crystal  symmetry  method  largest altermagnetic splitting [eV]  mean altermagnetic splitting [eV]  lead of the best altermagnetic order over the best other [meV per magnetic atom]
Ni5SnF12  I41md, #109  r2SCAN+U  0.18  0.044  1.3